First-principles data

BiGeSbO₆ (P312) / r2SCAN / energy separation ΔE to the next valence band 1.25 eV
ZrRuCo₄ (F-43m) / LDA (remark: doubtful: it includes the strain energy of another functional's geometry) / ΔEf -0.16 eV atom⁻¹